Calculated properties

compound; space group; system; method; result
orthorhombic ordered Hf0.5Ti0.5Nb3; Cmmm; -; DFT-r2SCAN; spin polarisation P(E_F) 9 %
hexagonal niobium tungsten sulfide (Nb3WS6); P6322; -; DFT-r2SCAN; "mean Bader effective charge Q_B of Nb 1.50 e; mean Bader effective charge Q_B of W 1.43 e; mean Bader effective charge Q_B of S -0.99 e"
tetragonal Bi2TmO4Cl; P4/mmm; 600 K; DFT-r2SCAN; "κ_L along a 4.3 W/m·K; lattice thermal conductivity along the b axis 4.3 W/m·K; LTC along the c-axis 0.66 W/m·K"
orthorhombic manganese nickel germanide (MnNi2Ge3); Cmmm; -; DFT-r2SCAN; "mean Bader effective charge Q_B of Mn 0.54 e; mean Bader effective charge Q_B of Ni -0.19 e; mean Bader effective charge Q_B of Ge -0.05 e"